DFT results

Formula	Space group	Case	Theory	Remark	c-axis κ_lat at 300 K [W/(m K)]	measured
ordered ZnSe0.5Te0.5	P-4m2, no. 115	-	PBEsol	doubtful	11.85	-
ZnGeN2	R-3m, no. 166	-	PBEsol	doubtful	3.784	-
delafossite CuGaO2	-	-	PBEsol	doubtful	41.29	-
ordered Ga0.5Al0.5As	P3m1, no. 156	at 8 GPa	PBEsol	doubtful	23.20	Ga0.5Al0.5As (alloy, F-43m) at ambient pressure: thermal conductivity = 11 W/(m K) (alloy)